Task: estimate the PET-OMat-S (machine-learned potential) result for GeHf$_2$N$_4$ [P2$_1$/m].
Answer: unit cell volume (Z = 2) 208.8 Å³

Task: estimate the r2SCAN+D3(BJ)-ATM result for TaScCa2O6 [Fm-3m, #225].
Answer: unit cell volume 509.8 Å³ and number of formula units Z 4

Task: estimate the r2SCAN result for ordered In$_2$BiSe$_{0.5}$S$_{0.5}$ [F222].
Answer: unit cell volume (32 atoms) 873.2 Å³

Task: estimate the r2SCAN+U result for La3FeO5 [Pmmm].
Answer: unit cell volume 157.1 Å³, number of atoms in the cell 9 and volume per atom 17.46 Å³